Computed values

Q: What does PBEsol give for CaZnN (P42/mmc, No. 131)?
A: The average volume per atom is 15.9 Å3/atom.

Task: estimate the PBEsol result for chromium diarsenide (P63/mmc, No. 194).
Answer: average volume per atom 16.7 Å3/atom